Computed values

Task: estimate the r2SCAN result for K$_2$MgF$_4$ [Fd$\bar{3}$m, cubic].
Answer: unit cell volume 961.5 Å³, number of formula units Z 8 and volume per atom 17.17 Å³

Task: estimate the HSE06+D3(BJ) result for Ta2SnS4Se2 [P3m1].
Answer: unit cell volume (9 atoms) 184.9 Å³

Task: estimate the r2SCAN result for Nb3Cr3C [Fd-3m].
Answer: unit cell volume 1520 Å³ and number of formula units Z 16

Task: estimate the SevenNet-l3i5+D3(BJ) (machine-learned potential) result for fergusonite LuNbO4 [C2/c].
Answer: unit cell volume 284.9 Å³ and number of formula units Z 4